Calculated properties

Crystal; Space group; Case; Method; Remark; Result
orthorhombic Am1 K3 O7 Si2; Cmcm; -; r²SCAN; -; "Am-site μ_spin magnitude (incl. SOC) 5.26 Bohr magnetons; total m_s (with SOC) 5.85 μB per formula unit"
tetragonal Cu1 N3; I4₁/amd; -; r2SCAN+rVV10; -; net magnetic moment μ 0.0 Bohr magnetons per atom
monoclinic Fe2 S3 Tl1; P2₁/m; -; r²SCAN; -; specific heat c_v at 298 K 0.330 J g⁻¹ K⁻¹
tetragonal Hf2 Mg1 Zn2; P4/mbm; -; r²SCAN; -; electronic density of states at the Fermi level N(E_F) 0.67 per eV per atom
Sr3Al2N4; C2/c; -; r²SCAN; -; effective LO phonon energy ħω_LO 56 meV
ZnSb2F8; C2/m; electrons; r2SCAN with spin–orbit coupling; -; "thermoelectric power (TEP) at 900 K with doping of 1e+18 per cubic centimetre -763 μV/K; thermoelectric power (TEP) at 900 K with doping of 1e+19 per cubic centimetre -564 μV/K; thermoelectric power (TEP) at 900 K with doping of 1e+20 per cubic centimetre -367 μV/K; thermoelectric power (TEP) at 900 K with doping of 1e+21 per cubic centimetre -178 μV/K"
Mg3Zn8Sn; P3m1; neutral Zn vacancy (site 3 of 4), 36-atom cell, from the pure elements; GGA-PBEsol; doubtful; ΔE_f 0.7 eV
rhombohedral O6 Te1 Zn3; R3̄; -; r²SCAN; -; "energy of the self-trapped hole level above the valence band maximum 0.86 eV; stabilisation energy of the self-trapped hole relative to the delocalised hole 0.334 eV"
Si₃Ge(110) (P4̄m2) [diamond structure (100)]/WO₃(001) (P4/nmm); -; -; r2SCAN+rVV10; -; "W_sep 1.46 J/m2; closest atomic contact across the interface 1.66 angstrom"
cubic Cr1 F6 Sc1; Fm3̄m; -; r2SCAN+U; "has imaginary modes; without LO-TO splitting"; highest Γ-point phonon frequency 675 cm⁻¹
monoclinic N2 O3 Zr3; Cm; C incorporated on the O sublattice, site 2a at 0.55 0 0.01; r2SCAN with HSE06 band edges; further charges may be stable; "ZPL of the conduction-band-to-defect transition (initial charge state +2) 1.98 eV; lattice reorganization energy λ (e⁻ capture, initial q = +2) 0.83 eV; mean phonon energy E_ph for capture of an electron by the +2 charge state 89 meV; classical CC-diagram barrier to nonradiative electron trapping by a defect of charge +2 0.39 eV; emission peak energy for radiative electron capture in charge state +2 1.15 eV; FWHM at 300 K of the luminescence from electron capture by a centre of charge +2 0.66 eV"
orthorhombic Hf2 Pb3 S7; Cmc2₁; (100) surface; r2SCAN+rVV10; -; surface energy 0.3 J/m2
orthorhombic S5 Zn3 Zr1; Pmn2₁; no spin; r2SCAN+rVV10; -; formation enthalpy -1.2 eV atom⁻¹
orthorhombic Ge2 Ir1 Zn1; Cmcm; -; r²SCAN; -; "free-carrier plasma energy without interband screening 4.36 eV; minimum Drude plasma frequency over polarization directions 3.30 eV; energy of the lowest-lying plasmon 18.76 eV; solar absorptivity of the opaque material 48 %; visible light transmission (VLT) through a 10 nm film 22 %; spectral extent of optical hyperbolicity 0.00 eV"
SrMg12; I4/mmm; -; r²SCAN; -; "spectral extent of optical hyperbolicity 0.00 eV; mean ε2 over 800–2500 nm (interband only, no Drude term) 62"
CuPd(110) on HfSiO4(101) (zircon structure); -; -; r2SCAN+rVV10 with HSE06 band edges; -; φ_Bn 4.01 eV